[HSE06 + SOC] GaN/AlN heterojunction (substrate: GaN(0001)) (remark: this method failed a lab check: barrier for holes): hole barrier from the first layer into the second = 0.494 eV; vs measured: the interface of AlN with GaN (wurtzite): valence band offset = 0.7 eV (GaN's edge is the higher, X-ray photoemission)